Sr2Ir4InSb3 [P-4m2] / r2SCAN meta-GGA / iridium 5d occupation number per atom 8.3 / centroid of the occupied Ir 5d PDOS (EF = 0) -2.72 eV / indium 5s occupation number per atom 1.3 / centroid of the occupied In 5s PDOS (EF = 0) -6.12 eV / indium 5p occupation number per atom 2.2 / centroid of the occupied In 5p PDOS (EF = 0) -3.60 eV